We ran r2SCAN+U+rVV10 on monoclinic Mn5CuO12 (C2/m) and found that its ρ_calc is 4.71 g/cm³.
When tetragonal IrBa3O7 (P4/mbm) is calculated with DFT (r2SCAN), the ρ_calc is 6.84 g/cm³, the energy relative to competing phases is 112 meV per atom, the cohesive energy per atom is 4.95 eV atom⁻¹ and the DOS at EF is 0.38 per eV per atom.
When amorphous Si36Ge8Se56 is calculated with r2SCAN+rVV10 (remark: a learned potential made the glass), the density d is 3.46 g/cm³.
We ran r2SCAN+U on ilmenite-type SnMnO3 (R-3) and found that its ρ_calc is 6.08 g/cm³ and its energy relative to competing phases is 1 meV per atom.
We ran r2SCAN+rVV10 on amorphous 57.3Al2O3-29.1SiO2-13.7La2O3 (mol%) (remark: a learned potential made the glass) and found that its volumetric mass density is 3.680 g/cm³, its Young's modulus E is 111.126 GPa, its average cation coordination number is 4.831, its average bond length is 1.955 Å and its per-atom formation energy is -3.282 eV atom⁻¹.